Calculated properties

BaLaSi2 (space group Cmcm) by DFT (PBEsol) -> cell volume V 445.6 Å³, number of atoms in the cell 16
PdLaTe (space group P-6m2) by DFT (PBEsol) -> cell volume V 73.38 Å³, number of formula units Z 1
TaAlSr<sub>2</sub>O<sub>6</sub> (space group P4/mmm) by HISS -> cell volume V (10 atoms) 118.7 Å³, volume per atom 11.87 Å³
GaIn<sub>2</sub>Se<sub>4</sub> (space group P3m1) by r²SCAN+D3(BJ) -> cell volume V 190.7 Å³, number of formula units Z 1
AlInPAs (space group Cm) by PET-OMat-S (machine-learned potential) -> cell volume V 397.0 Å³, number of formula units Z 4
ZrMgN<sub>2</sub> (space group P3m1) by DFT (r2SCAN) -> cell volume V 50.80 Å³, number of formula units Z 1
HgMg<sub>4</sub>O<sub>5</sub> (space group I4/m) by hybrid DFT (HSE06) -> cell volume V 208.9 Å³, number of atoms in the cell 20
GeO<sub>2</sub> (space group P4<sub>3</sub>2<sub>1</sub>2) by DFT (r2SCAN) -> cell volume V 176.6 Å³, number of atoms in the cell 12, volume per atom 14.72 Å³